h-BN (P6_3/mmc), beryllium on the boron site complexed with magnesium on the boron site; PBE0 (remark: Be_B–Mg_B(-2) has rearranged away from the named sites); binding energy of the complex (positive if bound) for (Be_B-Mg_B)′′ from Be_B′ + Mg_B′ 0.04 eV
molybdenite (MoS2) (P6_3/mmc), phosphorus on the sulfur site complexed with tantalum on the molybdenum site; DFT-HSE06; binding energy of the complex (positive if bound) for EF = Ev + Eg/2 -0.77 eV; binding energy of the complex (positive if bound) for n-type limit, EF = Ec -0.77 eV
GaAs, copper on the gallium site complexed with zinc on the gallium site; DFT-HSE06; binding energy of the complex (positive if bound) for p-type limit, EF = Ev 0.13 eV; binding energy of the complex (positive if bound) for EF = Ev + Eg/2 -0.39 eV; binding energy of the complex (positive if bound) for n-type limit, EF = Ec -0.59 eV; binding energy of the complex (positive if bound) for neutral defects 0.13 eV
A-La2O3, nitrogen on the oxygen site complexed with silicon on the lanthanum site; DFT-HSE06 (remark: the host may rearrange around N_O(+2)); binding energy of the complex (positive if bound) for (N_O-Si_La)••• from N_O•• + Si_La• 0.60 eV
C (Fd-3m), Sn on C's site next to Sn on C's site; DFT-HSE06 (remark: Sn_C–Sn_C(+1) may not be converged); binding energy of the complex (positive if bound) for (Sn_C-Sn_C)• from Sn_C× + Sn_C× + h⁺ -2.45 eV
AlN, boron on the aluminum site complexed with lithium on the aluminum site; DFT-r2SCAN (remark: the host may rearrange around B_Al–Li_Al(+1)); binding energy of the complex (positive if bound) for (B_Al-Li_Al)• from B_Al• + Li_Al× 0.62 eV
rhombohedral perovskite LaAlO3, magnesium on the aluminum site complexed with the aluminum vacancy; PBE0 (remark: the host may rearrange around v_Al(-1); a level of Mg_Al–v_Al may be missing); binding energy of the complex (positive if bound) for (Mg_Al-V_Al)′′ from Mg_Al′ + V_Al′ 0.34 eV
rutile SnO2, fluorine on the oxygen site complexed with tantalum on the tin site; DFT-HSE06; binding energy of the complex (positive if bound) for (F_O-Ta_Sn)•• from F_O• + Ta_Sn• -0.37 eV
m-ZrO2, silicon on the zirconium site complexed with titanium on the zirconium site; DFT-HSE06; binding energy of the complex (positive if bound) for (Si_Zr-Ti_Zr)• from Si_Zr• + Ti_Zr× 0.35 eV; binding energy of the complex (positive if bound) for (Si_Zr-Ti_Zr)× from Si_Zr× + Ti_Zr× 0.30 eV; binding energy of the complex (positive if bound) for (Si_Zr-Ti_Zr)′ from Si_Zr× + Ti_Zr′ 0.38 eV
cubic In2O3, molybdenum on the indium site complexed with a fluorine interstitial defect; PBE0 (remark: Mo_In–F_i(+2) is lower with its parts further apart; F_i can rearrange into a lower defect); binding energy of the complex (positive if bound) for (Mo_In-F_i)•• from Mo_In••• + F_i′ 1.18 eV
alpha-quartz SiO2 (P3221), Zr on Si's site next to interstitial K; DFT-r2SCAN; binding energy of the complex (positive if bound) for (Zr_Si-K_i)• from Zr_Si× + K_i• 0.23 eV
monoclinic HfO2 (P21/c), La on Hf's site next to Mg on Hf's site; DFT-r2SCAN (remark: the host may rearrange around La_Hf–Mg_Hf(-1)); binding energy of the complex (positive if bound) for (La_Hf-Mg_Hf)′ from La_Hf′ + Mg_Hf× 1.08 eV